Calculated properties

CaMg2As2 (space group P-3m1, #164), aluminum replacing magnesium, at the defect's most favorable μ limit
functional: r2SCAN with HSE06 band edges
formation energy with Fermi level in mid gap: 0.11 eV